DFT results

r²SCAN gives In4Al2N4AsP (Cm) a unit cell volume of 412.8 Å³ and a number of atoms in the cell of 24.
r²SCAN gives Co2NiB (Pnma) a unit cell volume (16 atoms) of 148.2 Å³.
GGA-PBEsol predicts that CuFePtNi3 (P4mm) has a unit cell volume (Z = 1) of 69.48 Å³.
r²SCAN+rVV10 gives CAs2O5 (P2_12_12_1) a unit cell volume of 509.8 Å³ and a number of formula units Z of 4.
WC predicts that Li2SbNbO6 (R-3) has a unit cell volume (hexagonal axes, 30 atoms) of 323.1 Å³.
MACE-MPA-0 (machine-learned potential) predicts that AuNiBi2 (P-3m1) has a unit cell volume of 92.32 Å³ and a number of formula units Z of 1.
PET-OMat-S (machine-learned potential) predicts that VSi (Cmmm) has a unit cell volume (Z = 2) of 51.90 Å³ and a volume per atom of 12.98 Å³.
r²SCAN gives HfTa5C4 (C2/m) a unit cell volume of 262.4 Å³ and a number of formula units Z of 2.
PBE+U predicts that Mg2TiSiO6 (R3) has a unit cell volume (hexagonal axes) of 295.0 Å³, a number of atoms in the cell of 30 and a volume per atom of 9.835 Å³.
GGA-PBEsol gives Ga3PAs2 (Imm2) a unit cell volume of 261.1 Å³, a number of formula units Z of 2 and a volume per atom of 21.76 Å³.
HISS+SOC gives K2In3 (I4/mmm) a unit cell volume of 721.8 Å³ and a number of formula units Z of 4.
PET-OMat-S (machine-learned potential) predicts that Ga2Al3As3Sb2 (Imm2) has a unit cell volume of 523.8 Å³ and a number of atoms in the cell of 20.
GGA-PBEsol gives Nb2MoAu (Fm-3m) a unit cell volume of 270.4 Å³, a number of atoms in the cell of 16 and a volume per atom of 16.90 Å³.
HSE predicts that Mg2LaGdSc4Pt4 (C2/m) has a unit cell volume (24 atoms) of 514.8 Å³.
r²SCAN gives Rb2NaYbF6 (Fm-3m) a unit cell volume of 674.8 Å³ and a number of atoms in the cell of 40.
PBE+U gives Cd3CoC4O12 (R-3) a unit cell volume (hexagonal axes) of 685.2 Å³ and a number of formula units Z of 3.
optB86b-vdW predicts that FrTlI2 (R-3m) has a unit cell volume (hexagonal axes) of 599.9 Å³ and a number of atoms in the cell of 12.
MACE-MPA-0 (machine-learned potential) gives Fe2Ga3 (P-3m1) a unit cell volume of 73.18 Å³ and a number of formula units Z of 1.
r²SCAN predicts that P-phase sodium niobate (Pbcm) has a unit cell volume (Z = 8) of 474.4 Å³ and a volume per atom of 11.86 Å³.
PBE+D3 gives MgCdAs2O7 (C2) a unit cell volume (44 atoms) of 584.8 Å³.
GGA-PBEsol gives Rb2Ca2PAs (P4mm) a unit cell volume of 198.1 Å³ and a number of formula units Z of 1.
SevenNet-0 (machine-learned potential) gives Cu8Al3 (C2/m) a unit cell volume of 274.0 Å³ and a number of formula units Z of 2.
PET-OMATPES (a learned potential that was trained on r²SCAN), at its own relaxed structure and not DFT's gives Pd2ZrGa (Fm-3m) a unit cell volume of 264.2 Å³ and a number of formula units Z of 4.
GGA-PBEsol predicts that Hf3Ti2SnB8 (P3m1) has a unit cell volume (Z = 1) of 150.1 Å³ and a volume per atom of 10.72 Å³.
r²SCAN+D3(BJ) predicts that Al2HfN2 (C2/m) has a unit cell volume (Z = 2) of 112.3 Å³ and a volume per atom of 11.23 Å³.
r²SCAN predicts that K2LiAgP2O7 (C222_1) has a unit cell volume of 707.2 Å³ and a number of atoms in the cell of 52.
PET-OMAD-S (machine-learned potential) predicts that LaYN2 (P4/mmm) has a unit cell volume of 65.57 Å³ and a number of formula units Z of 1.
rVV10 predicts that SnGeBi2Se5 (R3m) has a unit cell volume (hexagonal axes, Z = 3) of 787.9 Å³.
r²SCAN predicts that Pt5Cd4In8 (Amm2) has a unit cell volume of 771.1 Å³ and a number of formula units Z of 2.
MACE-MPA-0 (machine-learned potential) gives LuNiP2 (P4/nmm) a unit cell volume (Z = 2) of 126.8 Å³.
r²SCAN+rVV10 gives La2NiCuGe2 (P-6m2) a unit cell volume of 128.6 Å³, a number of formula units Z of 1 and a volume per atom of 21.44 Å³.
rev-vdW-DF2 predicts that SiSeS (P-4m2) has a unit cell volume of 135.8 Å³ and a number of formula units Z of 2.